First-principles data

ZrTiO4 in P21/c by r2SCAN -> E above hull 60 meV per atom, cohesion energy 7.10 eV per atom, crystallographic density D_x 4.85 g cm⁻³; vs measured: ZrTiO4 (orthorhombic, Pbcn): density = 5.15 g/cm³ (theoretical density from unit cell)
Cs2ZrSb2 in Ibam by r2SCAN+rVV10 -> E above hull 28 meV per atom, cohesion energy 3.30 eV per atom, crystallographic density D_x 4.27 g cm⁻³, spin-orbit-corrected formation energy per atom -0.679 eV per atom
La2AgGaTe5 in Cmc2_1 by r2SCAN+rVV10 -> E above hull 45 meV per atom, cohesion energy 4.16 eV per atom, crystallographic density D_x 6.65 g cm⁻³, spin-orbit-corrected formation energy per atom -1.135 eV per atom
LaZn3As3 in Pnma by r2SCAN -> E above hull 0.0 meV per atom, cohesion energy 3.14 eV per atom, crystallographic density D_x 6.22 g cm⁻³